Calculated properties

At the r²SCAN level, triclinic La4RhSi5O18 in P1, No. 1 (remark: the magnetic order is undecided) shows a total spin moment of 1.00 μB per formula unit.

At the r²SCAN level, cubic Y2V2O7 in Fd-3m, No. 227 shows a total spin moment of 2.00 μB per formula unit.

At the r²SCAN level, rhombohedral silver chromium diselenide (AgCrSe2) in R3m, No. 160 shows a total spin moment of 0.00 μB per formula unit.

At the r²SCAN level, cubic Ra2ZnTeO6 in Fm-3m, No. 225 shows a total spin moment of 0.00 μB per formula unit.